| Compound | Space group | System | Functional | Remark | Result | expt. |
|---|---|---|---|---|---|---|
| Tl3BiP2O8 | P-3m1 | - | r2SCAN | - | enthalpy of formation -1.79 eV per atom | - |
| PtSrSb | P-6m2 | - | r2SCAN+rVV10 | - | volume 26.6 Å3/atom | - |
| cubic TaN(100)/monoclinic HfZrO4(001) [ferroelectric hafnia (100)] interface | - | - | r2SCAN+rVV10 | - | smallest cross-interface atomic separation 2.06 Å; dipole potential step across the interface -1.04 eV | - |
| CdSbS2Cl | Pnma | cadmium-site samarium (Sm_Cd) | HSE06 | 4f levels left out | transition level ε(+1/0) measured from the VBM 2.41 eV; donor ionization energy (+1/0) 0.00 eV | - |
| orthorhombic lead(II) oxide | - | - | HSEsol | - | calculated bandgap energy 2.97 eV | band gap 2.8 eV (massicot) |
| VTa2SiC4 | P3m1 | - | r2SCAN | - | volumetric mass density 8.185 g/cm³; avg. NN distance r_NN 1.979 Å; a-axis lattice constant 3.244 Å; lattice parameter c 10.88 Å; average V-site bond length (4 nearest neighbors) 1.975 Å | - |
| amorphous Zr62Ta24Hf14 oxide | - | - | r2SCAN+rVV10 | a learned potential made the glass; this method failed its lab check; its conductivities tend to be low | Allen–Feldman thermal conductivity κ_AF at T = 600 K 1.09 W/(m·K) | - |
| Al2RhLa8 | Immm | - | r2SCAN | - | enthalpy of formation -0.31 eV per atom | - |
| SrIrB | Cmce | 193Ir Mössbauer spectrum | r2SCAN | - | Ir isomer shift δ (vs. Ir metal) 1.87 mm/s | - |
| AlMgTlCl6 | P312 | - | PET-OMat-S (machine-learned potential) | - | lowest optical-branch frequency at the BZ center (negative for an imaginary mode) 37.08 1/cm | - |
| Al2GaScN4 | P3m1 | - | LDA | without LO-TO splitting | highest phonon wavenumber at q = 0 (without LO–TO splitting) 777 1/cm | - |
| C10H8I2N2Pt | C2/c | - | HISS+SOC | - | calculated bandgap energy 2.61 eV | - |
| Cr4NbTi | F-43m | - | MS-PBEl | - | volume 13.4 Å3/atom | - |
| In2Rh3Mn | Cmmm | - | r2SCAN | - | Drude plasma frequency 3.84 eV; √⟨v_F²⟩ 6.56 ×10⁵ m/s; ρ_0λ product 23.3 ×10⁻¹⁶ Ω m²; minimum plasma frequency 3.61 eV; largest intraband plasma frequency 4.17 eV; product of bulk resistivity and mean free path (ρ_0λ) along the optimal axis 20.0 ×10⁻¹⁶ Ω m² | - |
| SnGaNi2La | P4/nmm | - | r2SCAN | - | number of 5d electrons per lanthanum atom in filled states 2.2; centre of gravity of the occupied La 5d states with respect to the Fermi energy -2.42 eV; number of 4f electrons per lanthanum atom in filled states 0.2; centre of gravity of the occupied La 4f states with respect to the Fermi energy -1.62 eV; number of 3d electrons per nickel atom in filled states 8.9; centre of gravity of the occupied Ni 3d states with respect to the Fermi energy -1.69 eV | - |
| Ga2SbP | I-42d | antimony-site oxygen (O_Sb) | r2SCAN with HSE06 band edges | further charges may be stable | E_ZPL (electron capture, initial charge +1) 0.85 eV; relaxation energy for electron capture in charge state +1 0.24 eV; mean energy of the phonons coupled to electron capture by a center of charge +1 15 meV; HR factor S, lower limit (e⁻ capture, charge state +1) 15.7; classical NMP barrier (e⁻ capture, initial charge state +1) 0.40 eV; emission peak energy for radiative electron capture in charge state +1 0.62 eV | - |